First-principles data

| crystal | symmetry | system | functional | remark | result |
|---|---|---|---|---|---|
| KAg₅S₃ | P6̄2c, No. 190 | Mn_{Ag}, site 6h at 0.31 0.0 0.25 | r2SCAN with HSE06 band edges | further charges may be stable | unpaired electrons (charge +1) 5 |
| LaMg2NbN4 | Pmn21 | C on N's site, site 2a at 0 0.14 0.53 | r2SCAN with HSE06 band edges | - | unpaired electrons (charge +3) 0.00; unpaired electrons (charge 0) 1; unpaired electrons (charge -1) 0.00 |
| K₃NaTh₂O₆ | C2/c, No. 15 | Vac_{Na} | r2SCAN with HSE06 band edges | further charges may be stable | unpaired electrons (charge 0) 1; unpaired electrons (charge -1) 0.00 |
| AgIr(SO₄)₂ | C2/m, No. 12 | Vac_{Ir} | r2SCAN with HSE06 band edges | further charges may be stable | unpaired electrons (charge -2) 1; unpaired electrons (charge -3) 0.00 |
| Zn₈TeSe₇ | F4̄3m, No. 216 | Seᵢ | r2SCAN with HSE06 band edges | - | unpaired electrons (charge +2) 0.00; unpaired electrons (charge +1) 1; unpaired electrons (charge 0) 0.00 |
| Au3ScO6 | P-1 | Hf on Sc's site | r2SCAN with HSE06 band edges | further charges may be stable | unpaired electrons (charge +1) 0.00; unpaired electrons (charge 0) 1 |
| SbPO4 | P21/m | interstitial O | r2SCAN+rVV10 with HSE06 band edges | - | unpaired electrons (charge +2) 0.00; unpaired electrons (charge 0) 0.00; unpaired electrons (charge -1) 1; unpaired electrons (charge -2) 0.00 |
| Ca₂AgBiS₄ | Fmm2, No. 42 | Ag_{Ca} | r2SCAN with HSE06 band edges | further charges may be stable | unpaired electrons (charge 0) 1; unpaired electrons (charge -1) 0.00 |
| GeAsS | Pnna | N on S's site | r2SCAN+rVV10 with HSE06 band edges | - | unpaired electrons (charge 0) 1; unpaired electrons (charge -1) 0.00 |
| PtS₂ (platinum disulphide) | R3̄m, No. 166 | Vac_{Pt} | r2SCAN+rVV10 with HSE06 band edges | - | unpaired electrons (charge +2) 0.00; unpaired electrons (charge +1) 1; unpaired electrons (charge 0) 0.00; unpaired electrons (charge -1) 1 |
| Ag₂AlBS₄ | I4̄, No. 82 | S_{Al} | r2SCAN with HSE06 band edges | - | unpaired electrons (charge +2) 1; unpaired electrons (charge +1) 0.00; unpaired electrons (charge 0) 1; unpaired electrons (charge -1) 0.00; unpaired electrons (charge -3) 0.00 |
| BeZnGe₂As₄ | I4̄2m, No. 121 | Vac_{Be} | r2SCAN with HSE06 band edges | further charges may be stable | unpaired electrons (charge -1) 1 |
| Y₅ScN₆ | C2/m, No. 12 | Co_{Sc} | r2SCAN with HSE06 band edges | further charges may be stable | unpaired electrons (charge +1) 5; unpaired electrons (charge 0) 4; unpaired electrons (charge -1) 3 |
| gahnite (zinc aluminate) | - | Vac_{Zn} | r2SCAN with HSE06 band edges | - | unpaired electrons (charge -1) 1; unpaired electrons (charge -2) 0.00 |
| CaIn₂O₄ (calcium indium oxide) | Fd3̄m, No. 227 | Li_{Ca} | r2SCAN with HSE06 band edges | further charges may be stable | unpaired electrons (charge 0) 1; unpaired electrons (charge -1) 0.00 |
| WMoS₄ | P6̄m2, No. 187 | Re_{Mo} | r2SCAN+rVV10 with HSE06 band edges | - | unpaired electrons (charge +1) 0.00; unpaired electrons (charge 0) 1 |